r²SCAN predicts that Ba2YPdO6 (Fm-3m) has a field gradient Vzz (Ba) of 0.00 ×10²¹ V/m², a field gradient Vzz (Y) of 0.00 ×10²¹ V/m², a field gradient Vzz (Pd) of 0.00 ×10²¹ V/m², a field gradient Vzz (O) of 10.0 ×10²¹ V/m², a field gradient's asymmetry (O) of 0.00 and a quadrupole coupling size (O) of 6.20 MHz.